Q: What does r2SCAN+rVV10 give for C6H12Cl6N8O2P6 [P-1]?
A: The electron effective mass is 4.70 m_e.

Task: estimate the DFT-PBEsol result for La<sub>2</sub>Fe<sub>2</sub>SiGe<sub>3</sub> [Pm].
Answer: volume 18 Å³/atom